Computed values

Compound & Symmetry & Method & Result \\
\hline
Fe2O2(TeO3) & P21/c & Meep, on r2SCAN+U with the gap of HSE06 & wire-grid extinction ratio at 365 nm 1.2 dB; wire-grid transmittance at 365 nm 95 % \\
NaScTe4 & P4/nbm & r2SCAN+rVV10 & quadrupole coupling size (Sc) 7.05 MHz; highest NQR line (Sc) 1.51 MHz; field gradient Vzz (Te) 66.9 ×10²¹ V/m²; field gradient's asymmetry (Te) 0.34 \\